DFT results

Cs8Rb4TiPb5Sn3S4 (space group P1, No. 1) | r²SCAN+rVV10 | unit-cell volume (25 atoms) 1078 Å³
Ti10GeSb6 (space group P-31m) | r²SCAN | cell volume 311.8 Å³ | number of atoms in the cell 17
Sc2NO (space group R-3m) | MS2 | unit cell volume (hexagonal axes) 135.2 Å³ | number of formula units Z 3 | volume per atom 11.27 Å³
CsCl-type CsI (space group Pm-3m) | LAK | cell volume V (2 atoms) 98.75 Å³
SnGeSi4N8 (space group Pm, No. 6) | MACE-MPA-0 (machine-learned potential) | unit cell volume 165.7 Å³ | number of atoms in the cell 14
ReNiSn (space group P-42m, No. 111) | r²SCAN | volume of the unit cell 199.7 Å³ | number of atoms in the cell 12
CsBe4As3 (space group P4/mmm, No. 123) | GGA-PBEsol | cell volume 146.5 Å³ | number of atoms in the cell 8 | volume per atom 18.31 Å³
delta′-Ti2N (space group I41/amd, No. 141) | PET-OMAD-S (machine-learned potential) | unit cell volume 147.9 Å³ | number of formula units Z 4
SiH4 (space group P21/c, No. 14) | r²SCAN+D4 | conventional cell volume (20 atoms) 252.2 Å³ | volume per atom 12.61 Å³
MnFe7 (space group I4/mmm, No. 139) | GGA-PBEsol | volume of the conventional unit cell 172.7 Å³ | number of atoms in the cell 16
hexagonal ZnTe (space group P63mc, No. 186) | r²SCAN | cell volume V 113.1 Å³ | number of formula units Z 2
Ni2RuAl4 (space group R3m) | r²SCAN | unit cell volume (hexagonal axes) 282.5 Å³ | number of formula units Z 3 | volume per atom 13.45 Å³
LiCaSn2 (space group F-43m, No. 216) | RPBE | volume of the unit cell 445.7 Å³ | number of atoms in the cell 16 | volume per atom 27.85 Å³
Zn5HgSe5Te (space group P3m1, No. 156) | PET-OMat-S (machine-learned potential) | cell volume (12 atoms) 309.0 Å³
YSc2GaN4 (space group P4/mmm) | GGA-PBE | unit-cell volume (Z = 1) 97.08 Å³
TiPt7 (space group I4/mmm, No. 139) | r²SCAN | cell volume V 243.6 Å³ | number of atoms in the cell 16 | volume per atom 15.23 Å³
TiSiO4 (space group F-43m, No. 216) | GGA-PBEsol | cell volume 494.5 Å³ | number of atoms in the cell 24
Zn2PtO4 (space group Cmmm, No. 65) | MACE-MPA-0 (machine-learned potential) | unit cell volume (14 atoms) 167.0 Å³ | volume per atom 11.93 Å³
B2 RuGa (space group Pm-3m, No. 221) | GGA-PBEsol | conventional cell volume (Z = 1) 26.84 Å³
RuNi3Sn4 (space group R3, No. 146) | LDA | volume of the conventional unit cell (hexagonal axes) 374.9 Å³ | number of formula units Z 3 | volume per atom 15.62 Å³
B3P2Sb (space group I-4m2, No. 119) | MACE-MPA-0 (machine-learned potential) | cell volume 165.4 Å³ | number of atoms in the cell 12
CaMg5W2O12 (space group P-1, No. 2) | r²SCAN | unit cell volume 217.8 Å³ | number of formula units Z 1
ScY2AlN4 (space group P-42m, No. 111) | GGA-PBE | unit cell volume 122.2 Å³ | number of formula units Z 1 | volume per atom 15.28 Å³
Mg2C3 (space group C2/m, No. 12) | r²SCAN | unit-cell volume 107.9 Å³ | number of formula units Z 2